DFT results

Crystal; Symmetry; Theory; Unit-cell volume (Z = 2) [Å³]; Volume per atom [Å³]
Au4 V1; C2/m; BEEF-vdW; 179.2; 17.92